DFT results

Y₂C₃N₆ (C2/m) | PET-MAD-S 1.6 (machine-learned potential) | wavenumber of the lowest-lying optical phonon at the Brillouin zone centre (negative if imaginary): 104.8 cm^-1 | orientation-averaged phonon thermal conductivity at 300 K: 5.937 W/(m·K) | κl,avg (300 K, no isotope scattering): 5.939 W/(m·K)